With DFT (r2SCAN), we obtain for Ge5 Sb1 Y8 (space group I-4) a mean atoms-in-molecules (AIM) basin volume for Y of 17.3 Å^3, a mean atoms-in-molecules (AIM) basin volume for Ge of 35.2 Å^3 and a mean atoms-in-molecules (AIM) basin volume for Sb of 39.5 Å^3. With DFT (r2SCAN), we obtain for kieserite-type MgSeO4·H2O (at 300 K) a third- to second-order force ratio F_3/F_2 in percent at classical thermal displacements of 17.